{"formula": "SrPd2Al3", "sg": "Cmcm", "xc": "r²SCAN", "remark": "metallic, and in good metals electrons carry most of the heat", "Pugh's ratio B/G": 2.12, "longitudinal acoustic velocity [km s⁻¹]": 5.15, "transverse sound velocity [km s⁻¹]": 2.77, "mean acoustic wave velocity [km s⁻¹]": 3.09, "Debye temperature TD [K]": 342, "theoretical minimum κL [W m-1 K-1]": 0.82}